First-principles data

1. NbMoSi (P6̄2m): BEEF-vdW unit cell volume 139.7 Å³, number of atoms in the cell 9
2. TlCuZn₁₀S₁₂ (Cm): r2SCANh unit cell volume (Z = 2) 960.5 Å³
3. KTlGa₂Br₈ (R3̄): r2SCAN+rVV10 conventional cell volume (hexagonal axes, 36 atoms) 1197 Å³, volume per atom 33.24 Å³
4. Ca4SnTe5 (I4/mmm): r2SCAN conventional cell volume (20 atoms) 653.5 Å³